Crystal & Symmetry & Functional & Volume-normalized absorption cross section of a small nanosphere in water (400–700 nm) [μm²/μm³] & Volume-normalized absorption cross section of a small nanosphere in water (700–1350 nm) [μm²/μm³] \\
\hline
La$_{2}$TiPt$_{3}$Ge$_{4}$ & P$\bar{4}$m2, tetragonal & r2SCAN & 17 & 5.2 \\
La$_{2}$Pd$_{3}$CuSi$_{4}$ & P$\bar{4}$m2, tetragonal & r2SCAN & 22 & 7.4 \\
La$_{2}$Ir & P4$_{2}$/mnm, tetragonal & r2SCAN & 19 & 4.5 \\
BaAg$_{5}$Ga$_{7}$ & Imm2, orthorhombic & r2SCAN & 12 & 2.8 \\
VCoB$_{3}$ & Cmcm, orthorhombic & r2SCAN & 13 & 4.2 \\
BaAg6Se4 & I4/mmm & r2SCAN & 9.5 & 3.1 \\
Zr$_{4}$Ni$_{2}$N & Fd$\bar{3}$m, cubic & r2SCAN & 12 & 5.6 \\
Lu$_{5}$In$_{3}$ & P6$_{3}$/mcm, hexagonal & r2SCAN & 24 & 5.7 \\
CaMg$_{7}$Cu$_{5}$ & Imm2, orthorhombic & r2SCAN & 23 & 1.7 \\
Y$_{2}$PdAl$_{6}$Si$_{4}$ & R$\bar{3}$m, rhombohedral & r2SCAN & 12 & 5.8 \\
ZrTiCSb & P$\bar{3}$m1, trigonal & r2SCAN & 17 & 5.3 \\
PrCo2B2C & I4/mmm & r2SCAN & 17 & 4.5 \\